First-principles data

- Pna21 BeSiN2(010) on Pnma PbBr2(100): r2SCAN+rVV10 work of separation (WoS) 0.55 J/m², shortest nearest-neighbour distance across the interface 2.36 Å, interface dipole potential step ΔV -0.14 eV
- CaSO4(001) [Cmcm]/In2Se3(10-10) [P61] junction, coincidence cell 2: r2SCAN+rVV10 work of separation (WoS) 0.628 J/m², shortest nearest-neighbour distance across the interface 2.24 Å, interface dipole potential step ΔV -0.548 eV
- ScAl3(100) [Pm-3m]/YAg(100) [Pm-3m] junction: r2SCAN+rVV10 work of separation (WoS) 2.56 J/m², shortest nearest-neighbour distance across the interface 2.84 Å, contact potential difference Φ(ScAl3) − Φ(YAg) 1.02 eV
- CdTe(110) [F-43m]/HgI2(001) [P42/nmc] junction: r2SCAN+rVV10 work of separation (WoS) 0.201 J/m², shortest nearest-neighbour distance across the interface 3.49 Å, interface dipole potential step ΔV 0.107 eV